DFT results

Q: What does r2SCAN give for hexagonal SrPt₃Zn₂ [P6/mmm]?
A: The ρλ along the worst axis is 22.0 ×10⁻¹⁶ Ω m².

Task: estimate the r2SCAN result for LaNi2Al [Pmmn].
Answer: ρλ along the worst axis 37.0 ×10⁻¹⁶ Ω m²